Computed values

| Compound | Symmetry | Theory | Average linear thermal expansion coefficient at 300 K from r2SCAN+U in the full quasi-harmonic approximation [×10⁻⁶ K⁻¹] | Absolute ratio of negative- to positive-Grüneisen mode contributions to thermal expansion at 300 K, calculated with r²SCAN+U [%] |
|---|---|---|---|---|
| tetragonal MgNiO2 | No. 123 | r2SCAN+U | 10.5 | 0.00 |